Computed values

[r2SCAN meta-GGA] clinopyroxene magnesium metagermanate: hole effective mass in the Fröhlich model = 2.7 m_e, Frohlich mass (electron) = 0.38 m_e
[r2SCAN meta-GGA] calcium peroxide (CaO₂) [Pna2₁] (remark: The zero-point shift is larger than 1.5 eV, far beyond any that we have tested, so it's doubtful): hole effective mass in the Fröhlich model = 7.5 m_e, Frohlich mass (electron) = 2.9 m_e